First-principles data

crystal, space group, system, theory, result
Ag₂Ga₇, "P-31m, no. 162", -, r²SCAN, E above hull 106 meV atom⁻¹; crystal binding energy relative to isolated atoms 2.74 eV per atom; N(EF) 0.36 per eV per atom; band-structure Sommerfeld coefficient γ_band 7.65 mJ/(mol K²); ρ 7.45 g cm⁻³
CoHfInTi, "P4mm, no. 99", -2% [110] uniaxial strain, PBEsol+DMFT, coefficient of the T-linear term in the electronic heat capacity 17.408 mJ/(mol K²)
hafnium tin carbide MAX phase (Hf2SnC), "P6₃/mmc, no. 194", -, "r2SCAN, harmonic, at constant volume", harmonic heat capacity CV at 298 K (r2SCAN) 86.0 J/(mol K)
Sc6InAs2Se3, C2/m, -, r²SCAN, E above hull 71 meV atom⁻¹; crystal binding energy relative to isolated atoms 4.83 eV per atom; N(EF) 0.34 per eV per atom; band-structure Sommerfeld coefficient γ_band 9.5 mJ/(mol K²); ρ 5.02 g cm⁻³